DFT results

| Compound | Space group | Functional | Result |
|---|---|---|---|
| LiSr3AsO6 | R-3c | DFT-PBEsol | unit cell volume (hexagonal axes) 854.5 Å³; number of formula units Z 6; volume per atom 12.95 Å³ |
| AlTaZr | Imma | DFT-PBEsol | unit cell volume 225.1 Å³; number of atoms in the cell 12 |
| Pd2Si | P-62m | rev-vdW-DF2 | unit cell volume (Z = 3) 128.2 Å³ |
| AgCuSiTe4Zn | I-4 | HSE06+D3 | unit cell volume (Z = 2) 431.5 Å³ |